Computed values

BiSb2Te3 in P-3m1, no. 164, N at the Te position (next to 3 Sb), 1-in-18 replacement | r²SCAN+D3(BJ) | cell parameter a 4.283 Å | unit-cell parameter c 24.46 Å | average of the 3 shortest interatomic distances from the doping site 2.134 Å | relative change in volume per atom -1.767 %
BaSr2Ti3O9 in P4/mmm, no. 123, N at the O position (site 4 of 4), 11.1% N-doped | r²SCAN | cell parameter a 3.943 Å | unit-cell parameter c 11.96 Å | relative change in volume per atom 1.239 %